Computed values

Calculations on VCu3SeS3 [R3m] with DFT (r2SCAN) (remark: signs depend on the cell's orientation) yield an EO coefficient r13 of 0.44 pm/V, an EO coefficient r51 of 0.28 pm/V, an EO coefficient r33 of 0.26 pm/V and an EO coefficient r22 of 0.12 pm/V.
Calculations on Cu4ZrTe4 [I-42m] with r2SCAN and r2SCAN+rVV10 (remark: signs depend on the cell's orientation) yield an EO coefficient r63 of 2.89 pm/V and an EO coefficient r41 of 2.61 pm/V.